Calculated properties

## Ba2MgPd3Sn4 in P-4m2
r²SCAN results
N(EF) including spin-orbit coupling: 0.50 per eV per atom

## ZrTi6Pb4 in R-3m
r²SCAN results
N(EF) including spin-orbit coupling: 0.58 per eV per atom

## CoRuIr6 in P4/mmm
r²SCAN results
N(EF) including spin-orbit coupling: 0.80 per eV per atom
SOC-corrected cohesive energy: 6.16 eV per atom

## Pd6In5Sn in Cmmm
r²SCAN results
N(EF) including spin-orbit coupling: 0.32 per eV per atom

## La6Ir2SeS3 in C2/m
r²SCAN+rVV10 results
N(EF) including spin-orbit coupling: 0.54 per eV per atom

## Hf3CoIr2 in Cmmm
r²SCAN results
N(EF) including spin-orbit coupling: 0.43 per eV per atom
SOC-corrected cohesive energy: 6.73 eV per atom

## Sc2SbTe in P63/mmc
r²SCAN+rVV10 results
N(EF) including spin-orbit coupling: 0.61 per eV per atom

## K4Ce3ThSe8 in R-3m
r²SCAN+rVV10 results
N(EF) including spin-orbit coupling: 0.59 per eV per atom

## TiW2B2 in P4/mbm
r²SCAN results
N(EF) including spin-orbit coupling: 0.19 per eV per atom
SOC-corrected cohesive energy: 7.03 eV per atom

## Zr4AgAuC2 in Amm2
r²SCAN results
N(EF) including spin-orbit coupling: 0.59 per eV per atom

## Ag3Sn4Te8 in C2/m
r²SCAN+rVV10 results
N(EF) including spin-orbit coupling: 0.38 per eV per atom

## Mg3TiPt12 in P4/mmm
r²SCAN results
N(EF) including spin-orbit coupling: 0.81 per eV per atom
SOC-corrected cohesive energy: 5.17 eV per atom

## Sc10Si3Sb3 in P-62m
r²SCAN results
N(EF) including spin-orbit coupling: 0.67 per eV per atom

## Na2Cu2TeSe in P-6m2
r²SCAN results
N(EF) including spin-orbit coupling: 0.003 per eV per atom

## Sc2Pt2GaGe3 in Cm
r²SCAN results
N(EF) including spin-orbit coupling: 0.22 per eV per atom

## HfZrCo2 in Cmcm
r²SCAN results
N(EF) including spin-orbit coupling: 0.45 per eV per atom
SOC-corrected cohesive energy: 5.59 eV per atom

## W2N in P63/mmc
r²SCAN results
N(EF) including spin-orbit coupling: 0.49 per eV per atom
SOC-corrected cohesive energy: 6.90 eV per atom

## HfZr2Ru5Si2 in P4/mbm
r²SCAN results
N(EF) including spin-orbit coupling: 0.19 per eV per atom
SOC-corrected cohesive energy: 6.53 eV per atom

## Ti3NiIr2Ga2Al in Amm2
r²SCAN results
N(EF) including spin-orbit coupling: 0.19 per eV per atom

## Sc2Zr4Sn3C3 in C2/c
r²SCAN results
N(EF) including spin-orbit coupling: 0.33 per eV per atom

## V2PtC in R-3m
r²SCAN results
N(EF) including spin-orbit coupling: 0.58 per eV per atom
SOC-corrected cohesive energy: 6.13 eV per atom

## Y2TaC2 in C2/c
r²SCAN results
N(EF) including spin-orbit coupling: 0.39 per eV per atom
SOC-corrected cohesive energy: 6.75 eV per atom

## FeIr3 in P4/mmm
r²SCAN results
N(EF) including spin-orbit coupling: 0.77 per eV per atom
SOC-corrected cohesive energy: 6.01 eV per atom

## CoPd2Sn4 in R-3m
r²SCAN results
N(EF) including spin-orbit coupling: 0.42 per eV per atom

## MnSb3(PO4)4 in Pm
r²SCAN+U results
N(EF) including spin-orbit coupling: 0.15 per eV per atom

## SrPt2Sn4 in Pnma
r²SCAN results
N(EF) including spin-orbit coupling: 0.45 per eV per atom

## Ir3Ge4 in C2/m
r²SCAN results
N(EF) including spin-orbit coupling: 0.45 per eV per atom

## RuIr3 in Pm-3m
r²SCAN results
N(EF) including spin-orbit coupling: 0.84 per eV per atom
SOC-corrected cohesive energy: 6.36 eV per atom

## Au2BiTe in R-3m
r²SCAN+rVV10 results
N(EF) including spin-orbit coupling: 0.46 per eV per atom

## Ca2Pt2AsP in Pmc21
r²SCAN results
N(EF) including spin-orbit coupling: 0.09 per eV per atom

## TaFeNiPt in Pmmm
r²SCAN results
N(EF) including spin-orbit coupling: 0.72 per eV per atom
SOC-corrected cohesive energy: 5.81 eV per atom

## Ca3Pt2Ge3 in Cmcm
r²SCAN results
N(EF) including spin-orbit coupling: 0.46 per eV per atom